At the HSE06 hybrid DFT level, Cu2Pt3 (C2/m) shows a cell volume V (Z = 2) of 140.4 Å³.

At the r2SCAN+U level, F3Ni (P321) shows a cell volume V (Z = 3) of 137.2 Å³.

According to r2SCAN meta-GGA, Na2LaYSe4 (P2/m) has a cell volume V of 216.0 Å³, a number of atoms in the cell of 8 and a volume per atom of 27.00 Å³.

At the r2SCAN meta-GGA level, InNi4Ga3 (R-3m) shows a cell volume V (hexagonal axes) of 308.5 Å³ and a number of formula units Z of 3.

At the DFT (PBEsol) level, AlRu5W2 (Amm2) shows a cell volume V of 223.4 Å³ and a number of atoms in the cell of 16.

According to revPBE, CuZnO2 (P3m1) has a cell volume V of 148.6 Å³ and a number of atoms in the cell of 12.

According to MACE-MPA-0 (machine-learned potential), AlLiPdSc (I-4m2) has a cell volume V (8 atoms) of 129.2 Å³.

At the r2SCAN+rVV10 level, HfF4 (P21/c) shows a cell volume V of 232.2 Å³ and a number of formula units Z of 4.

At the rVV10+U level, ordered HgSe0.5S0.25Te0.25 (Pm) shows a cell volume V (8 atoms) of 254.3 Å³ and a volume per atom of 31.78 Å³.

According to r2SCAN meta-GGA, CsMnO8Ru2 (P-1) has a cell volume V of 202.4 Å³ and a number of formula units Z of 1.

According to r2SCAN meta-GGA, F5InPd (P21) has a cell volume V of 394.2 Å³ and a number of formula units Z of 4.

At the PET-OMat-S (machine-learned potential) level, O3W (P4/nmm) shows a cell volume V (8 atoms) of 114.8 Å³.

At the optB88-vdW level, α-LiMgP shows a cell volume V (Z = 4) of 218.8 Å³.

At the DFT (PBEsol) level, In2SSnTe2 (P3m1) shows a cell volume V (Z = 1) of 163.9 Å³ and a volume per atom of 27.31 Å³.

According to r2SCAN+rVV10, BaK2Po2 (P-3m1) has a cell volume V of 228.2 Å³ and a number of formula units Z of 1.

At the GFN1-xTB (tight binding) level, AsGa2P (R-3m) shows a cell volume V (hexagonal axes) of 228.0 Å³ and a number of formula units Z of 3.

According to r2SCAN meta-GGA, A15 Nb3Al (Pm-3n) has a cell volume V (Z = 2) of 139.4 Å³ and a volume per atom of 17.42 Å³.

At the vdW-DF3-opt2 level, AlGdO3 perovskite (Pnma) shows a cell volume V (20 atoms) of 208.6 Å³.

At the revPBE level, CsCu2I3 (Cmcm) shows a cell volume V (Z = 4) of 1006 Å³ and a volume per atom of 41.92 Å³.

At the r2SCAN+rVV10 level, MoSe4Te2W2 (P3m1) shows a cell volume V (Z = 1) of 206.4 Å³.

According to r2SCAN meta-GGA, PdSn4 (Ccce) has a cell volume V (20 atoms) of 481.1 Å³.

At the r2SCAN meta-GGA level, CuO12Ru2Sr6 (C2/m) shows a cell volume V of 579.2 Å³ and a number of atoms in the cell of 42.

According to r2SCAN meta-GGA, CaMnAs2 (P4/nmm) has a cell volume V of 168.2 Å³, a number of atoms in the cell of 8 and a volume per atom of 21.03 Å³.

At the r2SCAN meta-GGA level, Ag3B2 (P4/mmm) shows a cell volume V (5 atoms) of 69.65 Å³ and a volume per atom of 13.93 Å³.